ScGaO3 (C2/m) by r²SCAN (remark: without LO-TO splitting) -> maximum zone-center phonon frequency (no LO-TO splitting) 742 cm-1
Al3MnRh2 (P4/mmm, tetragonal) by HSE -> bulk modulus B0 143 GPa
CoAl4 (Cmmm) by r²SCAN -> modulus of rigidity 76 GPa, Young's modulus E 188 GPa
CuPt2Zr (Pmmn, orthorhombic) by r²SCAN -> ħω_p (intraband, unscreened) 4.95 eV, lowest bare plasma energy over all polarisations 3.47 eV, energy of the lowest plasmon mode 13.43 eV, solar-weighted absorptance of an optically thick sample 44 %, T_lum (film thickness 10 nm) 19 %, energy width ΔE of the hyperbolic window 0.00 eV
γ-sodium ferrite, absolute temperature 300 K by r²SCAN+U -> median phonon MFP for thermal transport 29 nm, median vg of heat-carrying phonons 3.0 km s⁻¹, median τ of heat-carrying phonons 7.4 ps
Mg2O4Pd (Imma, orthorhombic) by r²SCAN -> C11 236 GPa, C12 79.5 GPa, C13 119 GPa, C22 300 GPa, C23 127 GPa, C33 200 GPa
As4Cu2La3Zn2 (P-3m1, trigonal) by r²SCAN -> imaginary part of the interband dielectric function at 3 eV 12, imaginary part of the interband dielectric function at 5 eV 11
filled skutterudite P12Ru4Th by r²SCAN -> arithmetic mean of the phonon frequencies 294 cm-1, ΘD from the first moment of the phonon DOS 563 K, widest phononic band gap 16 cm-1, vibrational zero-point energy 54.6 meV/atom, constant-volume specific heat (Cv, 298 K) 0.352 J/(g K)
B2CaFe (Pnma, orthorhombic) by r²SCAN -> density 4.02 g/cc, E_hull (compound itself excluded from the hull) 167 meV/atom, atomization energy per atom 4.93 eV atom⁻¹, electronic DOS g(EF) 0.28 per eV per atom
Br5LiU (C2/c, monoclinic) by r²SCAN+U -> energy above the convex hull 42 meV/atom, density 4.15 g/cc
FO3PmSe (P21/m, monoclinic) by r²SCAN shifted to the HSE06 gap (remark: 4f levels left out) -> direct absorption edge (α = 1 μm⁻¹) 5.67 eV, calculated energy difference ΔE (absorption onset minus band gap) 0.11 eV, direct absorption edge (α = 10 μm⁻¹) 6.32 eV, α_dir(589 nm) 0.00 per μm, photovoltaic efficiency limit of a 0.5 μm film from direct optical transitions 0.0 %
Al2Co5Te3 (P3m1, trigonal) by r²SCAN+rVV10 (remark: the magnetic order is undecided) -> maximum local magnetic moment 1.98 Bohr magnetons, magnetization 0.37 T, absolute value of the spin polarization at EF 49 %, FM stabilisation energy against the most favourable competing order 0.0 meV per magnetic atom
CaGa4O7 (C2/c, monoclinic), S substitutional on O (S_O) (site 1 of 4), site fraction 1/14 by DD-r²SCANH -> calculated largest gap near EF 4.780 eV, calculated occupied-unoccupied gap 4.780 eV
Co4FeMn3 (Pmm2, orthorhombic) by rev-vdW-DF2 (remark: doubtful: it includes the strain energy of another functional's geometry) -> mixing energy relative to Mn3Fe5 and Mn3Co5 in the Pmm2 structure 5.827 meV/atom
Ni5Pt3 (P4/mmm, tetragonal) by r²SCAN -> Ni 3d PDOS at EF (states/eV/Ni atom) 1.27, Pt 5d PDOS at EF (states/eV/Pt atom) 0.55
H3ISr2 (P-3m1, trigonal), free holes by r²SCAN+SOC -> thermoelectric power (TEP) at 300 K with doping of 1e+18 per cubic centimetre 447 uV/K, thermoelectric power (TEP) at 300 K with doping of 1e+19 per cubic centimetre 255 uV/K, thermoelectric power (TEP) at 300 K with doping of 1e+20 per cubic centimetre 96 uV/K
GeSe3Sr (C2/m, monoclinic) by r²SCAN+rVV10 -> conduction-band effective mass 0.34 m₀
PRhS (Pca21, orthorhombic), (001) surface, top layer S, then Rh by r²SCAN -> electron work function 4.90 eV
ZnInAlTe4 (I-4) by r²SCAN+rVV10 -> formation energy -0.51 eV atom⁻¹
CoCuF4 (I4/mcm, tetragonal) by r²SCAN+U -> effective valence band density of states (300 K) 1.1e+21 cm^-3, energy separation to the next valence band of the same spin 0.00 eV, energy separation between the spin-up and spin-down valence-band maxima 0.03 eV
Er3CuSnS7 (P63), Al on Sn's site by r²SCAN with HSE06 band edges (remark: further charges may be stable; 4f levels left out) -> (0/-1) CTL above the VBM 0.46 eV, (0/-1) CTL below the CBM 2.02 eV
Sr2Zn2O2TeS (P3m1) by r²SCAN (remark: signs depend on the cell's orientation) -> linear electrooptic coefficient r33 (electronic only) -0.96 pm/V, linear electrooptic coefficient r51 (electronic only) -0.51 pm/V, linear electrooptic coefficient r13 (electronic only) -0.40 pm/V, linear electrooptic coefficient r22 (electronic only) -0.37 pm/V
DyPS4 (I41/acd, tetragonal), Er substitutional on Dy (Er_Dy), Wyckoff position 8b at (0, 0.25, 0.12), most favourable chemical potential limit for the defect by r²SCAN with HSE06 band edges (remark: further charges may be stable) -> E_form at the VBM (q = 0) 0.08 eV
F6Fe2Zn (P21/c, monoclinic) by r²SCAN+U -> formation energy -2.51 eV atom⁻¹